Computed values

Crystal & Functional & Remark & Result \\
\hline
fluorite-structured CdF$_2$(111) covered by W(110) & r2SCAN+rVV10 & this method failed a lab check: a work of adhesion's change between two substrates & work of separation 1.35 J/m²; work of adhesion (capped at twice the metal surface energy) 1.35 J/m²; contact angle 131 degrees \\
NbTe$_2$(20$\bar{1}$)/In(101) & r2SCAN+rVV10 & - & work of separation 0.688 J/m²; shortest nearest-neighbour distance across the interface 3.12 Å; V$_{CPD}$ 1.03 eV \\
CrB-structured NbB(111) covered by Cu(001) & r2SCAN+rVV10 & - & work of separation 3.59 J/m²; work of adhesion (capped at twice the metal surface energy) 3.59 J/m²; contact angle 39 degrees; interlayer distance at the interface 1.67 Å \\
Pt$_6$Si$_5$(001)/HfS$_3$(001) & r2SCAN+rVV10 & this method failed a lab check: work of separation & work of separation 0.84 J/m² \\